DFT results

MgPt2Bi3 [R3m] was studied in r2SCAN, where its E_form equals -0.39 eV/atom.
Within PBEsol, thallium gold telluride (Tl4Au5Te4) [P-1] is found to have an E_form of -0.13 eV/atom.
Within r2SCAN, Ba2YbPt2 [Immm] is found to have an E_form of -0.79 eV/atom.
Within r2SCAN, CsSb2F7 [C2] is found to have an E_form of -2.64 eV/atom.
lithium iron fluoride (LiFeF4) [Pnc2] was studied in r2SCAN+U, where its E_form equals -2.82 eV/atom.
Within LDA, aluminum indium gallium arsenide (AlInGa4As6) [Cm] (remark: doubtful: it includes the strain energy of another functional's geometry) is found to have an E_form of -0.33 eV/atom.
Within r2SCAN, indium titanium rhenium oxide (InTiReO7) [R3] is found to have an E_form of -2.07 eV/atom.
In the lab, BP (F-43m) shows a formation enthalpy of -27.6 kcal/mol, or -0.598 eV/atom (cubic, 298 K). Within PBE, cubic BP is found to have an E_form of -0.43 eV/atom.
Within r2SCAN+rVV10, InGeTe3 [R-3] is found to have an E_form of -0.27 eV/atom.
barium zirconium telluride (BaZrTe3) [Pnma] was studied in r2SCAN+rVV10, where its E_form equals -1.44 eV/atom.
CuAl2-type Ta2Ni was studied in MACE-MPA-0 (machine-learned potential), where its E_form equals -0.23 eV/atom.
K2TlCl3 [Cmmm] was studied in r2SCAN+rVV10, where its E_form equals -1.91 eV/atom.
sodium lithium lead oxide (Na4Li2PbO5) [I4mm] was studied in r2SCAN+rVV10, where its E_form equals -1.61 eV/atom.
barium uranium molybdenum oxide (BaUMoO7) [Cmcm] was studied in r2SCAN+rVV10, where its E_form equals -2.90 eV/atom.
erbium silicide (ErSi) [Cmcm] was studied in PBE, where its E_form equals -0.82 eV/atom.
ruthenium aluminum silicide (Ru2AlSi) [P4/mmm] (superlattice with 1/1 periodicity) was studied in PBEsol, where its E_form equals -0.74 eV/atom.
chromium phosphide (CrP2) [Pnnm] was studied in r2SCAN, where its E_form equals -0.42 eV/atom.
Mg2NiIrO6 [P-1] was studied in r2SCAN+U, where its E_form equals -1.77 eV/atom.
Within r2SCAN, IrTeSe [Pnma] is found to have an E_form of -0.36 eV/atom.
intermetallic Pa2Ag [R-3m] was studied in optB86b-vdW, where its E_form equals 0.13 eV/atom.
AlSnO2N [Cc] was studied in PBE, where its E_form equals -1.47 eV/atom.
Within r2SCAN, Cs2SbI2Cl3 [Cm] is found to have an E_form of -1.45 eV/atom.
intermetallic TaW7 [Im-3m] was studied in PBE, where its E_form equals -0.05 eV/atom.
tin phosphide (Sn4P3) [R-3m] was studied in r2SCAN, where its E_form equals -0.01 eV/atom.